Al3GaAs2Sb2 (Pm) was studied in r²SCAN, where its conventional cell volume equals 416.7 Å³, its number of formula units Z equals 2 and its volume per atom equals 26.04 Å³. Within SevenNet-l3i5 (machine-learned potential), Cs₂SnTeO₆ (R3) is found to have a cell volume V (hexagonal axes) of 609.6 Å³ and a number of atoms in the cell of 30. TiSi₁₀P₁₂ (P3m1) was studied in r²SCAN, where its cell volume equals 481.6 Å³, its number of atoms in the cell equals 23 and its volume per atom equals 20.94 Å³. Within SevenNet-l3i5+D3(BJ) (machine-learned potential), Cs₂PdSe₂ (Immm) is found to have a unit cell volume (10 atoms) of 321.6 Å³ and a volume per atom of 32.16 Å³. Within r²SCAN+rVV10, CrVO₂(OH)₂ (C2/m) is found to have a unit-cell volume of 140.6 Å³ and a number of atoms in the cell of 16. PbZn2Se2Te (P3m1) was studied in GGA-PBEsol, where its unit cell volume (12 atoms) equals 341.1 Å³. Within LDA, Ag3In3Sn2 (Pm) is found to have a volume of the conventional unit cell (8 atoms) of 178.3 Å³. EuP2N4 (I-4) was studied in GGA-PBE, where its cell volume V (Z = 2) equals 181.7 Å³. Within r²SCAN+rVV10, Cr₃RhN (Pm3̄m) is found to have a volume of the unit cell (Z = 1) of 60.00 Å³ and a volume per atom of 12.00 Å³. Li₂BrI (P4/mmm) was studied in r²SCAN, where its unit-cell volume equals 95.48 Å³ and its number of formula units Z equals 1. ordered FrBr₀.₄Cl₀.₆ (C2/m) was studied in r²SCAN+rVV10, where its cell volume (20 atoms) equals 927.0 Å³ and its volume per atom equals 46.35 Å³. Within GGA-PBEsol, ordered InAs₀.₅Sb₀.₅ (P4̄m2) is found to have a volume of the conventional unit cell (4 atoms) of 125.5 Å³. Sb₂Se₂Te (R3m) was studied in MACE-MPA-0+D3(BJ) (machine-learned potential), where its unit cell volume (hexagonal axes) equals 418.9 Å³ and its number of formula units Z equals 3. VSiC₂ (P3m1) was studied in GGA-PBE, where its volume of the unit cell (12 atoms) equals 133.0 Å³ and its volume per atom equals 11.08 Å³. Within GGA-PBEsol, Hf₂GeSb₃ (P4̄m2) is found to have a conventional cell volume (Z = 1) of 130.1 Å³. Mg₃GeO₄ (Cm) was studied in r²SCAN+rVV10, where its cell volume V equals 168.9 Å³, its number of formula units Z equals 2 and its volume per atom equals 10.55 Å³.